melt-quenched amorphous Al3NO3, Si replacing Al (Si_Al) / HSE06 (remark: this method failed its lab check in oxides; a learned potential made the glass) / CTL standard deviation across sites, (+1/0), relative to E_VBM 0.35 eV / CTL standard deviation across sites, (0/-1), relative to E_VBM 0.49 eV / CTL standard deviation across sites, (+1/-1), relative to E_VBM 0.32 eV
wurtzite cobalt(II) oxide / r2SCAN+U and HSE06 / elastic stiffness constant C11 193 GPa / elastic stiffness constant C12 125 GPa / elastic stiffness constant C13 114 GPa / elastic stiffness constant C33 213 GPa / elastic stiffness constant C44 29.9 GPa
RbMg4Sb3 in P4/mmm / r2SCAN + spin-orbit coupling / spin-splitting energy ΔE (VB) 0.00 meV / linear spin-splitting coefficient for holes 0.00 eV Å / magnitude of the conduction-band spin splitting 0.00 meV / spin-splitting coefficient α for conduction electrons 0.00 eV Å
NaHP2O6 in C2/c / r²SCAN / nearest-neighbour H–O distance 1.19 Å / nearest-neighbour P–O distance 1.46 Å / nearest-neighbour Na–O distance 2.20 Å
Ti4P5 in I4/m, tetragonal / r²SCAN / lattice parameter a 7.792 Å / unit-cell parameter c 4.961 Å / ρ_calc 3.819 g/cm3 / mean NN distance 2.460 Å / mean nearest-neighbour (NN) distance of titanium for a coordination number of 6 2.481 Å
CuAlSeS in Pmm2 / r2SCAN+rVV10 / net magnetization 0.00 μB per atom
Sc5Te3 in P63/mcm, (10-11) surface / r2SCAN+rVV10 / E_surf 0.95 J m-2
MgBa4Si2N6 in Fddd, orthorhombic, electrons in the conduction band / HSE06 + spin-orbit coupling / maximum power factor divided by relaxation time at 300 K 8.4 ×10¹⁰ W/(m K² s) / maximum power factor divided by relaxation time at 600 K 20 ×10¹⁰ W/(m K² s) / maximum power factor divided by relaxation time at 900 K 29 ×10¹⁰ W/(m K² s)
orthorhombic langbeinite-type thallium cadmium sulfate / r²SCAN / computed direct gap Eg^dir 5.06 eV / computed band gap including spin-orbit coupling 4.90 eV
Ti3Fe4Ge in P4/mmm, double counting: fixed, bands: r2scan, kelvin: 600 / r2SCAN+DMFT at 600 K with a fixed double counting / magnetic-ion contribution to the states at the poorer edge of the DMFT gap (0 if there is no gap or a wide band sets it) 0.00 %
Hf2TeSH2Br2 in Pm, monoclinic / evGW0@PBEsol / computed band gap 2.52 eV
Mn2CrGeN in P-4m2, tetragonal / r²SCAN / E_f -0.37 eV atom⁻¹
IrLaC2 in Amm2, orthorhombic / r²SCAN / 5d orbital population per La atom (occupied states) 1.8 / La 5d-band center vs. EF (occupied states) -3.65 eV / 4f orbital population per La atom (occupied states) 0.2 / La 4f-band center vs. EF (occupied states) -2.25 eV / 5d orbital population per Ir atom (occupied states) 7.7 / Ir 5d-band center vs. EF (occupied states) -3.03 eV
monoclinic Pt6Si5 (001)/orthorhombic MoO3 (100) / r2SCAN+rVV10 (remark: this method failed a lab check: work of separation) / ideal work of separation 1.22 J m-2
Al2ScN3 in P-6m2, hexagonal, -1.5% axial strain in the [1-100] direction / DSH / computed smallest direct gap 4.074 eV
BaGeSi in P-6m2, hexagonal / rev-vdW-DF2 / average volume per atom 27.6 Å³ per atom
GeAsSe in C2/m, monoclinic, 2D sheet, 3-layer-thick film / r2SCAN+D3(BJ)-ATM / surface IP 4.96 eV
Ca2Rh2Zn in Immm / r²SCAN / Ca 3d partial density of states at the Fermi level per eV per Ca atom 0.19 / Rh 4d partial density of states at the Fermi level per eV per Rh atom 0.54 / Zn 3d partial density of states at the Fermi level per eV per Zn atom 0.019
MgTiN2 in R-3m / HSE06 / computed band gap 1.29 eV
monoclinic Nb6C5 (11-1)/tetragonal HfO2 (101) / r2SCAN+rVV10 / shortest interatomic distance across the interface 2.07 Å / interface dipole potential -0.28 eV
NaPuSn2Cl8 in P-1 / r2SCAN+rVV10 shifted to the HSE06 gap / direct optical absorption onset E_onset at 1 μm⁻¹ 4.45 eV / computed onset–gap separation (E_onset − E_gap) 1.15 eV / direct optical absorption onset E_onset at 10 μm⁻¹ 5.90 eV / direct optical absorption coefficient α at λ = 589 nm 0.00 per μm / maximum theoretical PV efficiency for a 0.5-micrometer-thick absorber (direct absorption only) 0.5 %
Ba2Ag3AuSn4 in P-4m2 / r²SCAN / N(EF) including spin-orbit coupling 0.45 per eV per atom
SnZnCu2Se3S in P1, triclinic / GW (G0W0 from HSE06) / quasiparticle renormalization factor Z at the VBM 0.73 / quasi-particle pole strength at the conduction band bottom 0.77
Be2SiS2Cl4 in Ibam, orthorhombic / r²SCAN / average volume per atom 24.9 Å³ per atom